Computed values

Q: What does Boltzmann equation in r2SCAN give for Na2HfSi2O7 [P-1]?
A: The share of the lattice thermal conductivity that is tunnelling between modes in r2SCAN at 300 K is 22.32 %, the ratio of the best direction's lattice thermal conductivity to the worst's at 300 K by the Boltzmann equation in r2SCAN is 1.27, the lattice thermal conductivity in its worst direction at 300 K by the Boltzmann equation in r2SCAN is 1.78 W/(m K), the mean width of the phonons, as a share of their frequency, in r2SCAN at 300 K is 3.8 % and the mean lattice thermal conductivity at 300 K by the Boltzmann equation in r2SCAN is 2.05 W/(m K).

Q: What does Boltzmann equation in r2SCAN give for ZnAl10O16 [R3m]?
A: The share of the lattice thermal conductivity that is tunnelling between modes in r2SCAN at 300 K is 6.38 %, the ratio of the best direction's lattice thermal conductivity to the worst's at 300 K by the Boltzmann equation in r2SCAN is 1.00, the lattice thermal conductivity in its worst direction at 300 K by the Boltzmann equation in r2SCAN is 21.97 W/(m K), the mean width of the phonons, as a share of their frequency, in r2SCAN at 300 K is 0.8 % and the mean lattice thermal conductivity at 300 K by the Boltzmann equation in r2SCAN is 22.00 W/(m K).

In experiments on LuAlO3 (Pnma), the thermal conductivity is 11 W/(m K) (perovskite, 298 K, undoped, average of literature values).
Task: estimate the Boltzmann equation in r2SCAN result for LuAlO3 [Pnma].
Answer: share of the lattice thermal conductivity that is tunnelling between modes in r2SCAN at 300 K 4.63 %, ratio of the best direction's lattice thermal conductivity to the worst's at 300 K by the Boltzmann equation in r2SCAN 1.11, lattice thermal conductivity in its worst direction at 300 K by the Boltzmann equation in r2SCAN 10.37 W/(m K), mean width of the phonons, as a share of their frequency, in r2SCAN at 300 K 1.4 % and mean lattice thermal conductivity at 300 K by the Boltzmann equation in r2SCAN 11.11 W/(m K)